Computed values

CsAuCdTe$_{2}$ in Cmme, No. 67 was studied in r2SCAN, where its unit cell volume equals 747.7 Å³ and its number of formula units Z equals 4.
AgLi$_{2}$Sb in Fm$\bar{3}$m, No. 225 was studied in r2SCAN, where its unit cell volume equals 283.0 Å³, its number of formula units Z equals 4 and its volume per atom equals 17.69 Å³.
Cs$_{3}$LuBrCl$_{5}$ in P1, No. 1 was studied in r2SCAN+D3(BJ)-ATM+SOC, where its unit cell volume (Z = 1) equals 376.6 Å³ and its volume per atom equals 37.66 Å³.
Within MACE-MPA-0 (machine-learned potential), NbTaSi in Ima2 is found to have a conventional cell volume (Z = 4) of 194.8 Å³.
Within PBEsol, AgInSb$_{2}$ in P$\bar{6}$m2, No. 187 is found to have a unit cell volume (8 atoms) of 204.6 Å³ and a volume per atom of 25.57 Å³.
K$_{2}$HOCl in P2$_{1}$/m, No. 11 was studied in LDA, where its unit-cell volume equals 187.8 Å³ and its number of formula units Z equals 2.
Co2TiGa in Fm-3m was studied in PET-OMat (a learned potential that was trained on PBE), at its own relaxed structure and not DFT's, where its unit cell volume equals 197.6 Å³ and its number of formula units Z equals 4.
Within LDA, Sb$_{2}$GaN$_{2}$As in P3m1, No. 156 is found to have a unit cell volume of 111.6 Å³ and a number of atoms in the cell of 6.
Within PBE, HfTiGe2 in Cmmm is found to have a unit cell volume (8 atoms) of 141.3 Å³.
Within PET-OMat-S (machine-learned potential), Ru$_{3}$Co$_{6}$Cu$_{5}$ in P3m1, No. 156 is found to have a conventional cell volume of 167.7 Å³, a number of atoms in the cell of 14 and a volume per atom of 11.98 Å³.
Within r2SCAN, Gd$_{2}$Co$_{3}$Ga in R$\bar{3}$m, No. 166 is found to have a volume of the unit cell (hexagonal axes, Z = 3) of 305.1 Å³ and a volume per atom of 16.95 Å³.
Within HSE12+SOC, CuSiAsTe in R3m is found to have a unit cell volume (hexagonal axes, Z = 3) of 280.6 Å³ and a volume per atom of 23.38 Å³.
Within PBE, NaLiBi2O6 in Cmmm is found to have a cell volume V of 275.0 Å³ and a number of formula units Z of 2.
Within PET-OMat-S (machine-learned potential), Hg$_{5}$Zn$_{3}$SSe$_{7}$ in R3m, No. 160 is found to have a cell volume (hexagonal axes) of 1322 Å³ and a number of formula units Z of 3.
ferruccite (NaBF$_{4}$) was studied in PET-OMat-S (machine-learned potential), where its unit-cell volume (Z = 4) equals 302.9 Å³ and its volume per atom equals 12.62 Å³.
Within r2SCAN+rVV10, Si$_{16}$Sb$_{6}$As$_{32}$Te$_{9}$ in P$\bar{3}$, No. 147 is found to have a cell volume (Z = 1) of 1663 Å³.
Within HSE06, β-cristobalite-type GeO2 in I-42d (remark: doubtful: two programs disagree under PBEsol) is found to have a unit cell volume (12 atoms) of 198.7 Å³.
Within PBE, In$_{3}$Cu$_{5}$O$_{4}$ in Pm, No. 6 is found to have a cell volume V (12 atoms) of 210.3 Å³.
Si was studied in WC, where its conventional cell volume equals 162.6 Å³ and its number of atoms in the cell equals 8.
NaLi$_{2}$AgI$_{4}$ in Ama2, No. 40 was studied in PBEsol, where its cell volume equals 1114 Å³, its number of formula units Z equals 4 and its volume per atom equals 34.80 Å³.
Within SevenNet-l3i5 (machine-learned potential), TaIrCoNi in Pmmm is found to have a cell volume V (4 atoms) of 53.21 Å³.
Mn$_{7}$PoO$_{12}$ in Im$\bar{3}$, No. 204 was studied in r2SCAN, where its cell volume equals 415.6 Å³ and its number of formula units Z equals 2.
Ca2PtB in R3m was studied in rSCAN, where its unit cell volume (hexagonal axes) equals 283.0 Å³ and its number of formula units Z equals 3.
Within r2SCAN, CuCoSnS$_{4}$ in Imma, No. 74 is found to have a unit cell volume of 499.0 Å³ and a number of formula units Z of 4.